Computed values

r2SCAN+U predicts that Li2Mn3O7 [P-1, no. 2] has a magnetic moment of 0.75 μB per atom.

r2SCAN+U+rVV10 predicts that YBiCoO6 [P21/c, no. 14] has a magnetic moment of 0.00 μB per atom.